LiK₂BiCl₆ (#146) by rMS-RPBEl => volume of the unit cell (hexagonal axes) 935.4 Å³, number of formula units Z 3